DFT results

Task: estimate the r2SCAN+rVV10 with HSE06 band edges result for the hydrogen interstitial (H_i) in monoclinic Mg2Cd2Te3Se in C2, no. 5.
Answer: transition level above valence band (+1/-1) 1.28 eV and transition level below conduction band (+1/-1) 1.04 eV